r2SCAN+rVV10 gives Be1 Mg1 S2 (Pna21) a bulk modulus of 77 GPa.

PBEsol predicts that TaGeSb (P4/nmm) has a bulk modulus of 141 GPa.

r²SCAN predicts that O6 Pt1 Sb1 Sr2 (C2/m) has a bulk modulus of 121 GPa.

r2SCAN+U predicts that Cr1 Cu1 Ni1 O4 (Imma) has a bulk modulus of 190 GPa.